Calculated properties

r2SCAN run on Pt2IrO6 [P21/c] finished: conventional cell volume (Z = 2) = 193.0 Å³
r2SCAN run on Zr2Be3Si (zirconium beryllium silicide) [Pmmn] finished: conventional cell volume (12 atoms) = 169.2 Å³, volume per atom = 14.10 Å³
OFR2 run on Y2ScAlO6 (yttrium scandium aluminum oxide) [C2/m] finished: conventional cell volume = 224.0 Å³, number of formula units Z = 2
r2SCAN run on NaCsSbClF6 [Cmc21] finished: conventional cell volume (40 atoms) = 706.4 Å³